r2SCAN+D3 predicts that zircon-type ScPO4 (space group I41/amd, no. 141) has a unit cell volume (Z = 4) of 249.4 Å³.
DFT-r2SCAN gives MgHfIr2 (space group Fm-3m, no. 225) a unit-cell volume (16 atoms) of 254.7 Å³.
DFT-r2SCAN gives GaAl2PAs2 (space group Imm2, no. 44) a conventional cell volume (Z = 2) of 264.1 Å³ and a volume per atom of 22.01 Å³.
PET-OMat-S (machine-learned potential) predicts that InAg2Sb (space group R-3m, no. 166) (remark: doubtful: it relaxed to a cell whose proportions differ from the given one's by over 8%) has a unit-cell volume (hexagonal axes, Z = 3) of 273.8 Å³.
DFT-r2SCAN predicts that double perovskite Sr2NdTaO6 has a cell volume V (Z = 2) of 295.6 Å³.
r2SCAN+rVV10 predicts that C8H3ClN3OS4 (space group Pna21, no. 33) has a unit cell volume of 1117 Å³, a number of atoms in the cell of 80 and a volume per atom of 13.96 Å³.
DFT-PBE predicts that NaFe2F5 (space group P21/m, no. 11) has a unit cell volume of 199.2 Å³ and a number of atoms in the cell of 16.
DFT-r2SCAN predicts that In2GaAlS6 (space group P-6m2) has a volume of the conventional unit cell of 209.0 Å³ and a number of formula units Z of 1.